First-principles data

cubic perovskite YAlO3 (Pm-3m) by LDA → cell volume V (Z = 1) 47.94 Å³
monoclinic KLa2NbO6 (C2/m) by MACE-MPA-0 (machine-learned potential) → cell volume V 649.4 Å³, number of atoms in the cell 40
tetragonal Pd2PtSn (P4/mmm) by MACE-MPA-0 (machine-learned potential) → cell volume V (Z = 1) 66.78 Å³
tetragonal GeRuTa (P4/nmm) by PBE → cell volume V 97.00 Å³, number of formula units Z 2
TiNiGa (P-62m) by PBEsol → cell volume V 120.8 Å³, number of formula units Z 3
monoclinic ClCoSe (C2/m) by r2SCAN+rVV10 → cell volume V (12 atoms) 226.1 Å³, volume per atom 18.84 Å³
Ga6N5P (P3m1) by PET-OMAD-S (machine-learned potential) → cell volume V 150.8 Å³, number of formula units Z 1, volume per atom 12.57 Å³
hexagonal AuO2Rh (P6_3/mmc) by HSE06 → cell volume V 100.7 Å³, number of formula units Z 2